Computed values

| Crystal | Space group | Method | Result |
|---|---|---|---|
| Fe3RhPd2 | Cmmm | r²SCAN | mass density 9.81 g/cm^3 |
| C$_{3}$N | Cmmm, orthorhombic | r²SCAN+rVV10 | mass density 1.68 g/cm^3 |
| Cs$_{2}$K$_{2}$Se | R$\bar{3}$m, rhombohedral | r²SCAN | mass density 2.29 g/cm^3; ΔE vs. competing phases 73 meV atom⁻¹; E$_{coh}$ 1.84 eV per atom; D(E$_{F}$) 0.35 per eV per atom |
| ZrCo$_{4}$Ni | F$\bar{4}$3m, cubic | r²SCAN | mass density 8.51 g/cm^3 |